r2SCAN gives Co$_7$Fe$_2$Y$_3$ in R$\bar{3}$m an energy above hull of 41 meV/atom, a cohesive energy of 4.68 eV/atom, a states at Fermi level of 0.63 per eV per atom, an unenhanced Sommerfeld coefficient of 17.8 mJ/(mol K²) and a density of 7.38 g/cm³. r2SCAN predicts that CaPd$_6$U in P4/mmm has an energy above hull of 0.0 meV/atom, a cohesive energy of 4.68 eV/atom, a states at Fermi level of 0.32 per eV per atom, an unenhanced Sommerfeld coefficient of 6.00 mJ/(mol K²), a density of 11.01 g/cm³ and a formation energy with spin-orbit coupling of -0.668 eV/atom. r2SCAN gives Ge$_3$Rh$_6$SiY in P$\bar{6}$m2 an energy above hull of 0.0 meV/atom, a cohesive energy of 5.70 eV/atom, a states at Fermi level of 0.35 per eV per atom, an unenhanced Sommerfeld coefficient of 9.1 mJ/(mol K²) and a density of 9.53 g/cm³. r2SCAN gives Ba$_2$CoCuN in P4/mmm an energy above hull of 83 meV/atom, a cohesive energy of 3.77 eV/atom, a states at Fermi level of 0.46 per eV per atom, an unenhanced Sommerfeld coefficient of 5.45 mJ/(mol K²) and a density of 5.86 g/cm³. r²SCAN+rVV10 predicts that AgBa$_6$I$_3$Se$_2$ in C2/m has an energy above hull of 23 meV/atom, a cohesive energy of 3.82 eV/atom, a states at Fermi level of 0.30 per eV per atom, an unenhanced Sommerfeld coefficient of 8.5 mJ/(mol K²), a density of 5.05 g/cm³ and a formation energy with spin-orbit coupling of -1.620 eV/atom. r2SCAN predicts that LaYPdAu in F-43m has an energy above hull of 102 meV/atom, a cohesive energy of 4.70 eV/atom, a states at Fermi level of 0.74 per eV per atom, an unenhanced Sommerfeld coefficient of 7.00 mJ/(mol K²), a density of 9.13 g/cm³ and a formation energy with spin-orbit coupling of -0.820 eV/atom. r2SCAN predicts that Nb$_4$RhS$_8$ in P6$_3$/mmc has an energy above hull of 0.0 meV/atom, a cohesive energy of 5.43 eV/atom, a states at Fermi level of 0.33 per eV per atom, an unenhanced Sommerfeld coefficient of 10.1 mJ/(mol K²) and a density of 5.23 g/cm³. r²SCAN+U predicts that CuMgO₂ in Cmmm has an energy above hull of 156 meV/atom, a states at Fermi level of 0.23 per eV per atom, an unenhanced Sommerfeld coefficient of 2.20 mJ/(mol K²) and a density of 4.77 g/cm³. r2SCAN predicts that Ni$_2$RhTi in P4/mmm has an energy above hull of 0.0 meV/atom, a cohesive energy of 5.41 eV/atom, a states at Fermi level of 0.46 per eV per atom, an unenhanced Sommerfeld coefficient of 4.36 mJ/(mol K²) and a density of 9.03 g/cm³. r2SCAN predicts that Ac$_2$N$_3$V in C2/c has an energy above hull of 0.0 meV/atom, a cohesive energy of 5.69 eV/atom, a states at Fermi level of 0.45 per eV per atom, an unenhanced Sommerfeld coefficient of 6.30 mJ/(mol K²), a density of 9.05 g/cm³ and a formation energy with spin-orbit coupling of -1.343 eV/atom. r2SCAN gives AlFe$_6$V in P4/mmm an energy above hull of 16 meV/atom, a cohesive energy of 4.67 eV/atom, a states at Fermi level of 0.52 per eV per atom, an unenhanced Sommerfeld coefficient of 9.76 mJ/(mol K²) and a density of 7.07 g/cm³. r2SCAN gives Ge$_3$Hf$_3$Ni in C2/m an energy above hull of 17 meV/atom, a cohesive energy of 5.78 eV/atom, a states at Fermi level of 0.42 per eV per atom, an unenhanced Sommerfeld coefficient of 7.00 mJ/(mol K²), a density of 11.43 g/cm³ and a formation energy with spin-orbit coupling of -0.723 eV/atom.